At the r2SCAN+U level, CsMnO2 in I-42d shows a unit-cell volume (16 atoms) of 302.6 Å³.